{"formula": "tetragonal YHf2Co3", "sg": "#123", "xc": "MACE-MPA-0 (machine-learned potential)", "unit cell volume [Å³]": 99.68, "number of formula units Z": 1}
{"formula": "cubic LiCd3", "sg": "#221", "xc": "PBE", "unit cell volume [Å³]": 80.21, "number of atoms in the cell": 4}
{"formula": "tetragonal Tl2GaAlS4", "sg": "#82", "xc": "r2SCAN+rVV10", "unit cell volume (16 atoms) [Å³]": 392.5}
{"formula": "orthorhombic Ti4Mn2Rh4Au2AlGa3", "sg": "#42", "xc": "PBEsol", "unit cell volume [Å³]": 893.5, "number of formula units Z": 4}
{"formula": "HgInAlTe4", "sg": "I-4", "xc": "PBEsol", "cell volume [Å³]": 466.7, "number of formula units Z": 2}
{"formula": "hexagonal LiVSe2", "sg": "#194", "xc": "r2SCAN", "volume of the unit cell (8 atoms) [Å³]": 143.0}
{"formula": "rhombohedral InGaSe3", "sg": "#155", "xc": "PBEsol", "unit cell volume (hexagonal axes, Z = 6) [Å³]": 698.7}
{"formula": "wurtzite ZnO", "sg": "P63mc", "xc": "MACE-MPA-0 (machine-learned potential)", "cell volume V (Z = 2) [Å³]": 49.66}
{"formula": "monoclinic ordered Sn0.125Si0.875C", "sg": "#8", "xc": "PBEsol", "unit cell volume (32 atoms) [Å³]": 351.1}
{"formula": "cubic CaAg2Sn", "sg": "#225", "xc": "PBEsol", "volume of the unit cell [Å³]": 332.5, "number of atoms in the cell": 16}
{"formula": "cubic Ba2YRhO6", "sg": "#225", "xc": "r2SCAN", "volume of the unit cell [Å³]": 578.8, "number of formula units Z": 4, "volume per atom [Å³]": 14.47}
{"formula": "hexagonal Nb5Ge3B", "sg": "#193", "xc": "r2SCAN", "conventional cell volume (18 atoms) [Å³]": 276.7}